DFT results

HSE06 run on CaBeO2 (#152) finished: unit cell volume = 125.6 Å³, number of atoms in the cell = 12
r2SCAN+rVV10 run on Ti5Se4S2Cl8 (#143) finished: unit cell volume = 496.5 Å³, number of atoms in the cell = 19